compound & symmetry & theory & remark & result \\
\hline
H3MnRb & Pm-3m & r2SCAN+rVV10 & - & total spin moment 0.00 μB per formula unit \\
CDyFN2 & Cmcm & DFT (r2SCAN) & 4f moments left out & net magnetic moment 0.00 μB per formula unit \\
CsCuN2V & P-4m2 & DFT (PBEsol) & doubtful & net magnetic moment 0.34 μB/formula unit \\
matlockite-type europium(III) oxychloride & - & DFT (r2SCAN) & the magnetic order is undecided & magnetic moment per formula unit 6.0 μB \\
LaSe3 & Pm-3m & DFT (PBE) & - & total spin moment 0.00 μB/formula unit \\
Au3Mn & I4/mmm & DFT (PBEsol) & not the ground state & net moment per formula unit 4.34 μB \\
As2AuPaTh2 & P-3m1 & r2SCAN+rVV10 & the magnetic order is undecided & magnetic moment 0.00 μB/formula unit \\
K2ZrF6 & C2/c & DFT (r2SCAN) & - & total spin moment 0.00 μB per formula unit \\
Ba3Ge7S17 & P1 & HSEsol & - & total magnetic moment 0.00 μB per formula unit \\
ClF3GePb & P2_13 & r2SCAN+rVV10 & - & magnetic moment per formula unit 0.00 μB \\
GaMgY & P4/nmm & DFT (PBE) & - & total magnetic moment per formula unit 0.00 μB \\
Al2Co2Cu & Fmmm & BEEF-vdW & another spin order may be lower & total spin moment 2.30 μB/formula unit \\
B2 MnRh & - & DFT (PBE) & not the ground state & magnetic moment 0.00 μB per formula unit \\
B2 lithium chloride & - & r2SCAN+rVV10 & - & total spin moment 0.00 μB per formula unit \\
BaVSe2H & P4/mmm & AM05 & not the ground state & net magnetic moment 0.00 μB/formula unit \\
wolframite nickel(II) tungstate & - & BLYP & in its own antiferromagnetic order & total spin moment 0.00 μB per formula unit \\
MgNiSi & Cmcm & DFT (PBEsol) & - & total spin moment 0.00 μB per formula unit \\
Rb2S7Sb4 & P-1 & HSE06+D3 & - & net moment per formula unit 0.00 μB \\
HgLi4NiO4 & R-3m & DFT (r2SCAN) & - & net moment per formula unit 0.00 μB \\
Fe2Co3Ni3 & P4mm & SCAN & another spin order may be lower & net magnetic moment 13.20 μB/formula unit \\
Cu3Au-type CrPt3 & - & DFT (r2SCAN) & - & magnetic moment 2.87 μB/formula unit \\
Cu3O4 & Cmmm & r2SCAN+U+rVV10 & - & net moment 1.00 μB/formula unit \\
aluminum orthovanadate (AlVO4) & C2/m & r2SCAN+rVV10 & - & total spin moment per formula unit 0.00 μB \\
Sr3Os2O9 & R-3m & DFT (r2SCAN) & - & net magnetic moment 0.00 μB/formula unit \\